Computed values

cadmium zinc oxide (CdZn2O3) (No. 44) | PET-MAD-S 1.6+D3(BJ) (machine-learned potential) | cell volume 155.4 Å³ | number of formula units Z 2
Pb3CdSn2Te6 (Amm2) | MACE-MPA-0 (machine-learned potential) | cell volume 806.1 Å³ | number of formula units Z 2
LaRh2AsP (I4mm) | SevenNet-0 (machine-learned potential) (remark: doubtful: it relaxed to a cell whose proportions differ from the given one's by over 8%) | cell volume (10 atoms) 182.9 Å³
potassium copper selenide (KCu3Se3) (No. 223) | DFT-PBEsol | cell volume 302.3 Å³ | number of formula units Z 2
ordered Ta0.4Nb0.6C (No. 12) | DFT-PBEsol | cell volume 219.7 Å³ | number of atoms in the cell 20
KGaTe2 (Cc) | r²SCAN+rVV10 | cell volume (Z = 16) 2237 Å³
AlB2-type HfB2 (P6/mmm) | PBE+U | cell volume 29.83 Å³ | number of formula units Z 1
Ba3Mn4Ni2P6 (P-3m1) | DFT-r2SCAN | cell volume (15 atoms) 318.9 Å³
Ca2VO3 (P-3m1) | r²SCAN+U | cell volume (6 atoms) 73.74 Å³ | volume per atom 12.29 Å³
potassium lithium thorium oxide (K2Li2ThO4) (No. 12) | DFT-r2SCAN | cell volume 287.0 Å³ | number of atoms in the cell 18 | volume per atom 15.94 Å³
iron zinc silicide (Fe6ZnSi) (No. 10) | DFT-PBE | cell volume (Z = 1) 94.34 Å³
Pd-Cu compound PdCu2 (No. 12) | PET-OMat-S (machine-learned potential) | cell volume (Z = 4) 156.8 Å³ | volume per atom 13.07 Å³
CaF2-type NiSi2 | DFT-PBE | cell volume (12 atoms) 161.6 Å³ | volume per atom 13.47 Å³
BaNb2O6 (Amm2) | DFT-r2SCAN | cell volume (Z = 2) 258.7 Å³ | volume per atom 14.37 Å³
Tl2SiTe4 (No. 14) | r²SCAN+rVV10 | cell volume 951.2 Å³ | number of atoms in the cell 28
Ta2Nb2AsP3 (No. 8) | DFT-PBEsol | cell volume (16 atoms) 254.1 Å³
spinel CdGa2O4 (Fd-3m) | PET-MAD-S 1.6 (machine-learned potential) | cell volume 638.9 Å³ | number of atoms in the cell 56 | volume per atom 11.41 Å³
Cs3AgSn4 (P-4m2) | r²SCAN+rVV10 | cell volume (Z = 1) 348.0 Å³
L12 MnPt3 (Pm-3m) | SevenNet-l3i5 (machine-learned potential) | cell volume (Z = 1) 60.89 Å³
Hf2SiGeO8 (No. 44) | DFT-PBEsol | cell volume (24 atoms) 254.3 Å³
W-Ru compound WRu (No. 123) | DFT (LDA) | cell volume 28.73 Å³ | number of formula units Z 1 | volume per atom 14.37 Å³
barium magnesium cadmium antimonide (Ba2MgCd3Sb4) (No. 21) | DFT-r2SCAN | cell volume (20 atoms) 622.6 Å³ | volume per atom 31.13 Å³
hafnium tin oxide (HfSnO4) (No. 141) | DFT-PBE | cell volume (Z = 4) 318.0 Å³ | volume per atom 13.25 Å³
KNaCmNbO5 (No. 129) | DFT-r2SCAN | cell volume (18 atoms) 269.1 Å³